| crystal | space group | system | method | remark | result |
|---|---|---|---|---|---|
| BeAl2O4 | Pnma | (121) surface | r²SCAN | - | specific surface energy 2.02 J m-2 |
| wurtzite-derived Zn2SbN3 | Cmc21 | (100) surface | r²SCAN+rVV10 | - | surface ionization potential 5.82 eV |
| Fm-3m NaCl(100)/Pnma SrSnO3(010) heterojunction | - | - | r²SCAN+rVV10 with HSE06 band edges | - | valence band offset of NaCl with respect to SrSnO3 -0.661 eV; conduction band offset of NaCl with respect to SrSnO3 2.45 eV |
| cubic CuPd2Sn | No. 225 | - | AM05 | doubtful: it includes the strain energy of another functional's geometry | ΔE_f -0.42 eV/atom |
| rhombohedral Co3Fe2 | No. 166 | - | r²SCAN + spin-orbit coupling | - | magnetic anisotropy energy density -0.36 MJ/m³; E_MCA -0.025 meV per magnetic atom; spin-only saturation magnetization μ₀M_s 2.33 T |
| Sc5Tc2O12 | C2/m | - | r²SCAN | - | minimum technetium–oxygen bond distance d_min 1.92 Å; minimum scandium–oxygen bond distance d_min 2.04 Å |
| tetragonal Ga4Pt4Rh5 | No. 87 | - | r²SCAN | - | imaginary part of the dielectric constant due to interband transitions at 3 eV 13; imaginary part of the dielectric constant due to interband transitions at 5 eV 7.0 |
| orthorhombic O9S2TlV | No. 19 | F_O, site 4a at 0.21 0.23 0.62, in the growth that favours it most | r²SCAN with HSE06 band edges | further charges may be stable | E_form at the VBM (q = +1) -1.38 eV; E_form at the VBM (q = 0) 0.27 eV |
| I4/mmm MoSi2(001) on an I4/mcm W5Si3(100) substrate | - | - | r²SCAN+rVV10 | - | interfacial work of separation 2.79 J m-2; shortest interatomic distance across the interface 2.31 Å; interfacial contact potential 0.20 eV |
| rhombohedral Pd3PtSr2 | No. 166 | Ga_Pt, 1 in 4 | r²SCAN | - | substitution energy 0.17 eV |
| tetragonal Au2SiTe5W | No. 115 | - | r²SCAN+rVV10 | - | crystal density 9.03 g/cm3; energy above the lowest-energy combination of other phases 350 meV atom⁻¹; cohesion energy 3.48 eV/atom; DOS at E_F 0.50 per eV per atom |
| X1-lutetium orthosilicate | - | (10-1) slab, O termination above O, O and Lu, from the bulk band edges | r²SCAN | - | surface ionization potential 6.98 eV |